amorphous Si56Mg44 oxynitride with 30% N; a learned potential; density 2.776 g/cm³; number density 83.274 atoms/nm³; mean coordination of the cations 4.350
rhombohedral CaTiO3 (R-3); r2SCAN+rVV10; density 3.76 g/cm³; energy above competing phases 60 meV/atom; cohesive energy 6.59 eV/atom [experiment: CaTiO3 (monoclinic): density = 4.02 g/cm³]
tetragonal Zr2CuGe (P4/mmm); DFT-r2SCAN; density 7.407 g/cm³; mean distance to the nearest neighbour 2.878 Å; lattice constant a 4.361 Å; lattice constant c 3.756 Å; mean distance from the Zr site to its 12 nearest neighbours 2.946 Å
hexagonal TaN (P-62m); DFT-r2SCAN; density 14.25 g/cm³; energy above competing phases -108 meV/atom; cohesive energy 7.73 eV/atom; states at Fermi level 0.08 per eV per atom [experiment: density = 13800 kg/m³, or 13.8 g/cm³ (ε, hexagonal), cohesive energy = 7.8 eV per atom (hexagonal, atomization enthalpy at 298 K, thermochemical cycle)]
orthorhombic Mn2FePb3 (Cmmm); DFT-PBEsol; density 11.34 g/cm³; mean distance to the nearest neighbour 2.717 Å; lattice constant a 5.411 Å; lattice constant b 9.321 Å; lattice constant c 4.573 Å; mean distance from Pb to its 6 nearest neighbours 2.744 Å
NaLaTiO4 (P4/nmm); DFT-r2SCAN; density 4.91 g/cm³; energy above competing phases 2 meV/atom; cohesive energy 6.25 eV/atom
monoclinic In2Al6As6BiSb (Cm); DFT-HSE06; density 4.670 g/cm³; mean distance to the nearest neighbour 2.516 Å; lattice constant a 28.48 Å; lattice constant b 4.181 Å; lattice constant c 7.234 Å; β of the conventional cell 104.7 °
orthorhombic SrCoO2 (Fdd2); r2SCAN+U; density 5.30 g/cm³
a-Y0.64Zr0.36O1.68; r2SCAN+rVV10 (remark: a learned potential made the glass); density 5.288 g/cm³; Young's modulus 123.272 GPa; mean coordination of the cations 6.311; mean bond length 2.235 Å; formation energy -3.784 eV/atom
Zr2AuGa (Pmmm); DFT-PBEsol; density 10.04 g/cm³; mean distance to the nearest neighbour 2.934 Å; lattice constant a 3.114 Å; lattice constant b 4.021 Å; lattice constant c 5.930 Å; mean distance from the Ga site to its 12 nearest neighbours 2.969 Å
MnSn2O6 (P42/mnm); DFT-r2SCAN; density 6.45 g/cm³; energy above competing phases 44 meV/atom; cohesive energy 4.85 eV/atom
trigonal V2Au4C (P-3m1), nonmagnetic calculation; DFT-r2SCAN; density 14.59 g/cm³; cohesive energy 4.65 eV/atom; states at Fermi level 0.445 per eV per atom
tetragonal MoIrRu3Ni3 (P-4m2); DFT-PBEsol; density 12.63 g/cm³; mean distance to the nearest neighbour 2.593 Å; lattice constant a 3.669 Å; lattice constant c 7.496 Å; mean distance from the Ru site to its 12 nearest neighbours 2.617 Å
orthorhombic NiTiMoO6 (Pbcn); DFT-r2SCAN; density 5.28 g/cm³; energy above competing phases 6 meV/atom; cohesive energy 5.89 eV/atom
Ti4Zr4CN (C2/m); DFT-PBEsol; density 5.960 g/cm³; mean distance to the nearest neighbour 2.446 Å; lattice constant a 20.54 Å; lattice constant b 3.080 Å; lattice constant c 5.195 Å; β of the conventional cell 99.06 °
amorphous Co79B16Si5; DFT-r2SCAN (remark: a learned potential made the glass); density 8.24 g/cm³
Ti2CrPd (P4/mmm); DFT-r2SCAN; density 7.18 g/cm³; energy above competing phases 31 meV/atom; cohesive energy 4.55 eV/atom; states at Fermi level 0.63 per eV per atom
triclinic Zr7N8 (P-1); OFR2; density 6.63 g/cm³; states at Fermi level 0.23 per eV per atom
K3RbHgP2 (R3m); DFT-r2SCAN; density 2.983 g/cm³; mean distance to the nearest neighbour 2.948 Å; lattice constant a 5.699 Å; lattice constant c 27.62 Å; mean distance from the Hg site to its 2 nearest neighbours 2.394 Å
tetragonal Y2Ni3RhP4 (P-4m2); DFT-r2SCAN; density 6.60 g/cm³
cubic Fe2RuPd (Fm-3m); DFT-r2SCAN; density 9.85 g/cm³; energy above competing phases 37 meV/atom; cohesive energy 4.96 eV/atom; states at Fermi level 0.41 per eV per atom
hexagonal HfCrC (P-62m); DFT-r2SCAN; density 11.5 g/cm³
Ge4Sn4SeSTe6 (I4mm); DFT-r2SCAN; density 5.966 g/cm³; mean distance to the nearest neighbour 2.794 Å; lattice constant a 6.086 Å; lattice constant c 24.68 Å; mean distance from S to its 6 nearest neighbours 3.041 Å; mean distance from Se to its 6 nearest neighbours 3.065 Å
trigonal Ba3MgSi2O8 (P-3); DFT-r2SCAN; density 5.18 g/cm³; energy above competing phases 3 meV/atom; cohesive energy 6.07 eV/atom